Calculated properties

RuHfBaO6 in P312, #149 by r²SCAN -> K/G 3.14, longitudinal acoustic velocity 4.55 km/s, sound velocity v_T (shear mode) 2.15 km/s, average acoustic velocity 2.42 km/s, Θ_D 288 K, κ_L,min 0.79 W m⁻¹ K⁻¹
KH3Cl4 in R-3c by r²SCAN -> K/G 2.07, longitudinal acoustic velocity 3.33 km/s, sound velocity v_T (shear mode) 1.80 km/s, average acoustic velocity 2.01 km/s, Θ_D 216 K, κ_L,min 0.50 W m⁻¹ K⁻¹
InAu2Pr in Fm-3m, #225 by r²SCAN (remark: metallic, and in good metals electrons carry most of the heat) -> K/G 5.40, longitudinal acoustic velocity 3.07 km/s, sound velocity v_T (shear mode) 1.18 km/s, average acoustic velocity 1.34 km/s, Θ_D 141 K, κ_L,min 0.38 W m⁻¹ K⁻¹
FeCo2InN in P4/mmm by r²SCAN (remark: metallic, and in good metals electrons carry most of the heat) -> K/G 2.15, longitudinal acoustic velocity 6.12 km/s, sound velocity v_T (shear mode) 3.28 km/s, average acoustic velocity 3.66 km/s, Θ_D 484 K, κ_L,min 1.4 W m⁻¹ K⁻¹
La2Mg6In3 in P-62m by r²SCAN (remark: metallic, and in good metals electrons carry most of the heat) -> K/G 2.47, longitudinal acoustic velocity 3.94 km/s, sound velocity v_T (shear mode) 2.02 km/s, average acoustic velocity 2.26 km/s, Θ_D 225 K, κ_L,min 0.49 W m⁻¹ K⁻¹
WErC2 in Pnma, #62 by r²SCAN (remark: metallic, and in good metals electrons carry most of the heat) -> K/G 1.75, longitudinal acoustic velocity 5.67 km/s, sound velocity v_T (shear mode) 3.23 km/s, average acoustic velocity 3.59 km/s, Θ_D 458 K, κ_L,min 1.2 W m⁻¹ K⁻¹
PtNi4Sc in F-43m, #216 by r²SCAN (remark: metallic, and in good metals electrons carry most of the heat) -> K/G 2.05, longitudinal acoustic velocity 5.53 km/s, sound velocity v_T (shear mode) 3.00 km/s, average acoustic velocity 3.35 km/s, Θ_D 429 K, κ_L,min 1.2 W m⁻¹ K⁻¹
Cu4ScY2Ge2Si2 in Immm, #71 by r²SCAN (remark: metallic, and in good metals electrons carry most of the heat) -> K/G 1.40, longitudinal acoustic velocity 5.99 km/s, sound velocity v_T (shear mode) 3.62 km/s, average acoustic velocity 4.00 km/s, Θ_D 468 K, κ_L,min 1.1 W m⁻¹ K⁻¹
Ir5V in Cmmm, #65 by r²SCAN (remark: metallic, and in good metals electrons carry most of the heat) -> K/G 1.59, longitudinal acoustic velocity 5.71 km/s, sound velocity v_T (shear mode) 3.34 km/s, average acoustic velocity 3.70 km/s, Θ_D 458 K, κ_L,min 1.2 W m⁻¹ K⁻¹
In3Pd4Hf in I4/mmm, #139 by r²SCAN (remark: metallic, and in good metals electrons carry most of the heat) -> K/G 3.08, longitudinal acoustic velocity 4.24 km/s, sound velocity v_T (shear mode) 2.02 km/s, average acoustic velocity 2.27 km/s, Θ_D 261 K, κ_L,min 0.68 W m⁻¹ K⁻¹
La9YMg2 in P4/mmm by r²SCAN (remark: metallic, and in good metals electrons carry most of the heat) -> K/G 1.53, longitudinal acoustic velocity 3.03 km/s, sound velocity v_T (shear mode) 1.79 km/s, average acoustic velocity 1.98 km/s, Θ_D 180 K, κ_L,min 0.34 W m⁻¹ K⁻¹
Cu5MnSc6 in Immm, #71 by r²SCAN (remark: metallic, and in good metals electrons carry most of the heat) -> K/G 2.28, longitudinal acoustic velocity 5.25 km/s, sound velocity v_T (shear mode) 2.76 km/s, average acoustic velocity 3.09 km/s, Θ_D 355 K, κ_L,min 0.89 W m⁻¹ K⁻¹